Calculated properties

Within DFT-HSE06, Ca₃BiTe in Cmce is found to have a computed least direct gap of 0.75 eV, a computed band gap with spin-orbit coupling of 0.56 eV and a computed least direct gap with spin-orbit coupling of 0.75 eV.

Sc4IrCu3 in R-3m was studied in DFT-r2SCAN, where its computed band gap equals 0.00 eV.

Within r²SCAN+rVV10, Cu₂PdBr₈ in C2/m is found to have a volume of 28.7 Å³/atom.

Sn(Mn) (next to 3 F and 3 S) in LiMn₃S₄F₂ in P-3m1 (1 in 9) was studied in PBEsol+DMFT, where its largest lasting moment of a d shell in the paramagnet equals 4.726 μB and its largest instantaneous moment of a d shell equals 4.751 μB.

Within r²SCAN+U, NiAsO₄ in I4₁md (at 300 K) is found to have a lattice thermal conductivity (a) of 12 W/(m K), a lattice thermal conductivity (b) of 12 W/(m K) and a lattice thermal conductivity (c) of 24 W/(m K).

Within DFT-PBEsol, Hg₂SnPbAs₄ in I-42m is found to have a lowest optical phonon at the zone centre (negative if imaginary) of 15.90 cm⁻¹.

Within GFN1-xTB (tight binding), GaAl4P5 in Imm2 is found to have a bulk modulus of 67 GPa.

Within r²SCAN-L, ordered YHf₀.₅Zr₀.₅Zn₆ in P-6m2 is found to have a density of states within about 0.4 eV of the Fermi level of 0.434 states/eV per atom and an energy of mixing from YZrZn6 and YHfZn6 in the P-6m2 structure of 0.005 meV/atom.

DyRu₃B₂ in P6/mmm was studied in DFT-r2SCAN, where its unscreened plasma energy of free electrons equals 4.55 eV, its least unscreened plasma energy over polarisations equals 3.96 eV, its plasmonic quality −ε1/ε2 at 633 nm equals 0.29, its sunlight absorbed by an opaque piece equals 38 %, its daylight through a 10 nm film equals 33 % and its mean interband ε2 from 800 to 2500 nm equals 44.

Within r²SCAN+rVV10, Ga3AsTeSe2 in Cm (at 300 K) is found to have a frequency below which heat is carried (50%) of 45 cm-1 and a frequency below which heat is carried (90%) of 89 cm-1.

Within r²SCAN+U+rVV10, RbLaCo₂Cl₈ in R-3 is found to have a nearest neighbours (Co–Cl) of 2.20 Å, a nearest neighbours (La–Cl) of 2.80 Å and a nearest neighbours (Rb–Cl) of 3.59 Å.

A two-dimensional (2D) nanosheet of Sn₂PtS₆ in C2/m (2 layers) was studied in SevenNet-l3i5+D3(BJ) (machine-learned potential), where its cleavage energy equals 0.39 J/m2.

Pd₆MnNiS₈ in P2/m (+0.5% uniaxial strain along [100]) was studied in PBEsol+DMFT, where its largest lasting moment of a d shell in the paramagnet equals 4.109 μB and its largest instantaneous moment of a d shell equals 4.204 μB.

Within r²SCAN+U, MoSi2O6 in C2/c is found to have a bulk modulus of 110 GPa.

Within DFT-r2SCAN, Sc₄TiTa₃N₈ in R-3m is found to have an elastic constant (C11) of 495 GPa, an elastic constant (C12) of 146 GPa, an elastic constant (C13) of 172 GPa, an elastic constant (C33) of 485 GPa, an elastic constant (C44) of 197 GPa and an elastic constant (C14) of -43.1 GPa.

ZnVMoO₄ in C2/c was studied in r²SCAN+U shifted to the HSE06 gap, where its computed onset above band gap equals 0.50 eV, its onset of direct absorption at 10 per μm equals 2.78 eV, its direct absorption at 589 nm equals 0.00 per μm and its efficiency of an ideal solar cell 0.5 μm thick by direct absorption equals 9.2 %.